Calculated properties

- tetragonal ScAsSe (P4/nmm, no. 129): r²SCAN total spin moment per formula unit 0.00 μB